At the r2SCAN+U level, LuTiO3 (Pnma, no. 62) shows a DOS effective mass md* of the conduction band of 2.4 m₀, a 300 K effective density of conduction-band states NC of 9.6e+19 cm⁻³, a gap to the next-higher conduction band in the same spin channel of 0.00 eV, an opposite-spin CB edge relative to the overall CB minimum of 0.58 eV, a mh* of 6.1 m₀ and a hole DOS effective mass of 8.1 m₀.
At the r2SCAN+rVV10 level, Fd-3m C(111)/R-3m CuCrO2(1-102) shows a minimum atom–atom distance between film and substrate of 1.45 Å.
According to r2SCAN+U shifted to the HSE06 gap, Y4U2O11 (C2) has a refractive index in the long-wavelength limit of 2.08, an electronic dielectric constant of 4.31, a 589 nm refractive index of 2.13, an optical birefringence (λ → ∞) of 0.057, an optical birefringence at 589 nm of 0.058 and an Abbe number of 25.
As measured, CdS (P63mc) has a defect level above the valence band of 260 meV (for Ag, acceptor). At the r2SCAN+rVV10 with HSE06 band edges level, a substitutional Ag impurity at the Cd site (AgCd) in wurtzite CdS (P6_3mc, no. 186) (remark: further charges may be stable) shows a (-1/0) CTL above the VBM of 0.91 eV and a (-1/0) CTL below the CBM of 1.32 eV.
At the r2SCAN with HSE06 band edges level, Na vacancy in Na3Sn2ClF6 (R-3c) (site 12c at 0 0 0.18) shows a number of unpaired electrons (q = +1) of 0.00, a number of unpaired electrons (q = 0) of 1 and a number of unpaired electrons (q = -1) of 0.00.
At the r2SCAN+rVV10 level, RbAmSe4 (P4/nbm, no. 125) shows a Rb 4p electron count per atom (filled states) of 6.0, a normalized first moment of the occupied Rb 4p projected density of states about EF of -11.04 eV, an Am 6d electron count per atom (filled states) of 2.0, an Am 5f electron count per atom (filled states) of 6.5, a normalized first moment of the occupied Am 5f projected density of states about EF of -0.61 eV and a Se 4p electron count per atom (filled states) of 4.4.
At the HSE06 on a learned potential's paths level, Ca vacancy diffusion in CaV4O9 (P4/n, no. 85) (ion charge: 2, path: the easiest) shows a diffusion energy barrier of 4.31 eV.
At the LDA level, a substitutional As impurity at the Sb site (AsSb) in tetradymite-type Sb2SeTe2 (12.5% As) shows a computed HOMO-LUMO gap of 0.178 eV.